Computed values

Formula  Symmetry  Case  Functional  Remark  Result
ScZrTiIn  #129  -  r²SCAN  -  B0 83 GPa
Yb2Ni4SnPb  #123  -  PBEsol  doubtful: the average over energy may be far from the value at the Fermi level itself, and can even change the other way  density of electronic states g(E) within roughly 0.4 eV on either side of the Fermi level 3.659 states/eV per atom
Gd2Be2GeSi  #187  -  r²SCAN  -  plasma energy ħω_p 3.77 eV; root-mean-square Fermi velocity 5.01 ×10⁵ m/s; bulk resistivity × electron mean free path 19.8 ×10⁻¹⁶ Ω m²; minimum plasma frequency 3.23 eV; maximum Drude plasma frequency 4.01 eV; product of resistivity and electron mean free path along the most favourable axis 16.5 ×10⁻¹⁶ Ω m²
LaScAgGa  #216  -  r²SCAN  -  shear elastic modulus 21.4 GPa; Young modulus 58.2 GPa; Poisson's ratio 0.36; volumetric mass density 6.32 g/cm³; bulk modulus of elasticity 67.8 GPa; universal anisotropy factor AU 0.00
Cs3Mn2Cl2F5  I4/mmm  -  r²SCAN+U shifted to the HSE06 gap  -  no(589 nm) 1.63; refractive index nc at 589 nm 1.64
Rb3CuGe4  Pmmn  -  r²SCAN  -  hull distance 0.0 meV/atom; cohesive energy Ec 2.94 eV/atom; volumetric mass density 3.96 g/cm³
MgV2O4  #8  -  r²SCAN+U  -  maximum phonon frequency 726 cm⁻¹; maximum ωLO(Γ) 723 cm⁻¹; average phonon frequency ⟨ω⟩ 388 cm⁻¹; Debye temperature ΘD based on the mean phonon frequency ⟨ω⟩ 745 K; max. phononic bandgap width 0 cm⁻¹; vibrational energy at 0 K 72.2 meV/atom
Ca3In2As4  Pnnm  electrons  r²SCAN+SOC  The undoped crystal's own electrons and holes change the coefficient by 10 μV/K or more up to 10¹⁸ per cm³ at 900 K, and the second set's often at heavier doping and lower temperature too. Those values hang on the gap, and on giving electrons and holes the same relaxation time. r2SCAN usually makes a gap too narrow. HSE06 gives these bands a gap of 0.82 eV  maximum PF/τ at room temperature 8.6 ×10¹⁰ W/(m K² s); maximum PF/τ at 600 K 19 ×10¹⁰ W/(m K² s); maximum PF/τ at 900 K 29 ×10¹⁰ W/(m K² s)